First-principles data

According to DFT-r2SCAN, Sc4PS3 (space group Cmmm) has an elastic tensor component C11 of 181 GPa, an elastic tensor component C12 of 34.1 GPa, an elastic tensor component C13 of 89.0 GPa, an elastic tensor component C22 of 236 GPa, an elastic tensor component C23 of 36.7 GPa and an elastic tensor component C33 of 184 GPa. At the r2SCAN+U level, LaCrSbO6 (space group Cc) shows an elastic tensor component C46 of 25.4 GPa. At the DFT-r2SCAN level, AgSF (space group P-1) shows an elastic tensor component C44 of 17.7 GPa, an elastic tensor component C55 of 26.1 GPa, an elastic tensor component C66 of 9.0 GPa, an elastic tensor component C14 of -0.2 GPa, an elastic tensor component C15 of 0.7 GPa and an elastic tensor component C16 of 6.7 GPa. At the r2SCAN+U level, Bi2FeGaO6 (space group P1) shows an elastic tensor component C24 of -20.1 GPa, an elastic tensor component C25 of -5.0 GPa, an elastic tensor component C26 of -14.9 GPa, an elastic tensor component C34 of -19.8 GPa, an elastic tensor component C35 of -13.0 GPa and an elastic tensor component C36 of 3.6 GPa.